Calculated properties

* ZnMn3Fe8O16 (#160): r2SCAN+U magnetic moment per atom 0.89 μB/atom
* AlMoO(PO4)2 (#130): r2SCAN+U magnetic moment per atom 0.00 μB/atom
* NiGa4Al5 (P4/mmm): r2SCAN magnetic moment per atom 0.00 μB/atom
* Tl6Fe3Cl14 (#1): r2SCAN+U+rVV10 magnetic moment per atom 0.17 μB/atom